[r2SCAN+SOC] Ti2CrIr2AuAl2 (P-4m2): spin magnetisation = 0.11 T
[DFT (r2SCAN)] Sc3ZrNi2 (Pmc21): L* value = 76, CIELAB a* = 0.00, yellowness (b*) = 4, chroma in the CIE L*a*b* colour space = 4
[r2SCAN+rVV10] BaCa3Pt (I4mm): distance between the nearest calcium and platinum atoms = 2.77 Å, distance between the nearest barium and platinum atoms = 3.03 Å
[r2SCAN+rVV10] Y6AsTe3S2 (C2/m): C11 = 137 GPa, C12 = 40.2 GPa, C13 = 55.8 GPa, C22 = 138 GPa, C23 = 55.7 GPa, C33 = 128 GPa
[TASK] TaNbMoP3 (P3m1), Hf substituting for Ta, 1 in 4: N(E) within ~0.4 eV of EF = 0.311 states/eV per atom
[DFT (r2SCAN)] Mg13Al2O16 (R-3m): net magnetic moment μ = 0.0 Bohr magnetons per atom
[DFT-PBEsol] Fe2Pt (C2/m): Fe-site bond length averaged over the 12 nearest neighbours = 2.639 Å
[DFT (r2SCAN)] La5NiGa2 (Pbam), (110) slab, terminated by half a plane of Ni, with La beneath: surface energy γ = 0.9 J/m^2